DFT results

Task: estimate the r2SCAN result for Y2GeO5 (C2/c).
Answer: bulk modulus −V(∂P/∂V) 79.4 GPa